First-principles data

## SrMg4Fe3P16O48 (space group P-1)
r2SCAN+U results
mean atomic volume: 12.5 Å3/atom

## TiVAs2 (space group P-3m1, trigonal)
r2SCAN results
modulus of rigidity: 66 GPa
E-modulus: 165 GPa

## YPtGa2 (space group Cmcm, orthorhombic)
r2SCAN results
color coordinate L*: 78
a*: 0.00
b*: 6
CIELAB chroma C*: 6

## ordered Cd0.5Zn0.5Te (space group Cm, monoclinic), electrons as charge carriers
HSE06 + spin-orbit coupling results
S (600 K, doping 1e+18 cm⁻³): -303 uV/K
S (600 K, doping 1e+19 cm⁻³): -131 uV/K

## LiNp4O12 (space group P-1, triclinic)
r2SCAN+U results
E_hull: 28 meV/atom
density ρ: 7.25 g/cm^3

## TmMoO4F (space group P2_1/c, monoclinic)
r2SCAN results
44 component of the elastic stiffness tensor in Voigt notation: 42.1 GPa
55 component of the elastic stiffness tensor in Voigt notation: 44.7 GPa
66 component of the elastic stiffness tensor in Voigt notation: 43.7 GPa
15 component of the elastic stiffness tensor in Voigt notation: -2.0 GPa
25 component of the elastic stiffness tensor in Voigt notation: 4.1 GPa
35 component of the elastic stiffness tensor in Voigt notation: -11.5 GPa

## Nb4Mo (space group R-3m, rhombohedral)
PBEsol results
mean atomic volume: 17.0 Å3/atom

## CuAlSe2(101)/CaNb2O4(100)
r2SCAN+rVV10 results
W_sep: 0.98 J m-2
shortest nearest-neighbor distance across the interface: 2.61 angstrom
interface dipole potential: 0.94 eV